Formula & Space group & Method & Result \\
\hline
Ga₂Ni₆Tb₃ & Im3̄m & r2SCAN & mean net atomic charge of Tb from Bader analysis 1.28 e; mean net atomic charge of Ni from Bader analysis -0.53 e; mean net atomic charge of Ga from Bader analysis -0.30 e \\
Br₄Ra₄Sb & C2/m & r2SCAN+rVV10 & mean net atomic charge of Ra from Bader analysis 1.39 e; mean net atomic charge of Sb from Bader analysis -2.01 e; mean net atomic charge of Br from Bader analysis -0.88 e \\
La₃NiPt & C2/m & r2SCAN & mean net atomic charge of La from Bader analysis 1.01 e; mean net atomic charge of Ni from Bader analysis -1.20 e; mean net atomic charge of Pt from Bader analysis -1.84 e \\
C₁₂H₁₄CoN₄O₅Se₂ & P1̄ & r2SCAN+rVV10 & mean net atomic charge of Co from Bader analysis 1.47 e; mean net atomic charge of C from Bader analysis 0.28 e; mean net atomic charge of O from Bader analysis -1.03 e; mean net atomic charge of N from Bader analysis -1.11 e; mean net atomic charge of H from Bader analysis 0.34 e; mean net atomic charge of Se from Bader analysis -0.02 e \\
Ga₃Zn₂ & P3̄m1 & r2SCAN & mean net atomic charge of Zn from Bader analysis -0.03 e; mean net atomic charge of Ga from Bader analysis 0.02 e \\
Ti3W(PO4)6 & R3 & r2SCAN & mean net atomic charge of Ti from Bader analysis 2.49 e; mean net atomic charge of W from Bader analysis 3.29 e; mean net atomic charge of P from Bader analysis 3.92 e; mean net atomic charge of O from Bader analysis -1.43 e \\
Am6WO12 & R-3 & r2SCAN & mean net atomic charge of Am from Bader analysis 2.06 e; mean net atomic charge of W from Bader analysis 3.10 e; mean net atomic charge of O from Bader analysis -1.29 e \\
PbPtF6 & R-3m & r2SCAN & mean net atomic charge of Pb from Bader analysis 1.71 e; mean net atomic charge of Pt from Bader analysis 2.02 e; mean net atomic charge of F from Bader analysis -0.62 e \\
Ca2AgSbS4 & Fmm2 & r2SCAN & mean net atomic charge of Ag from Bader analysis 0.45 e; mean net atomic charge of Ca from Bader analysis 1.53 e; mean net atomic charge of Sb from Bader analysis 1.22 e; mean net atomic charge of S from Bader analysis -1.18 e \\
C₁₆H₁₃NO₆W & P1̄ & r2SCAN+rVV10 & mean net atomic charge of N from Bader analysis -1.26 e; mean net atomic charge of H from Bader analysis 0.06 e; mean net atomic charge of W from Bader analysis 1.65 e; mean net atomic charge of C from Bader analysis 0.37 e; mean net atomic charge of O from Bader analysis -1.18 e \\
V5FeRu4 & P4/mmm & r2SCAN & mean net atomic charge of V from Bader analysis 1.04 e; mean net atomic charge of Fe from Bader analysis -0.64 e; mean net atomic charge of Ru from Bader analysis -1.14 e \\
Au₃BiSb & P1̄ & r2SCAN & mean net atomic charge of Au from Bader analysis -0.39 e; mean net atomic charge of Bi from Bader analysis 0.70 e; mean net atomic charge of Sb from Bader analysis 0.47 e \\